ZnGe5As2 in P-4m2, No. 115 (temperature: 150) was studied in Boltzmann equation in r²SCAN, where its mean width of the phonons, as a share of their frequency, at 150 K by the Boltzmann equation in r2SCAN equals 0.24 % and its share of the lattice thermal conductivity that is tunnelling between modes at 150 K by the Boltzmann equation in r2SCAN equals 0.09 %.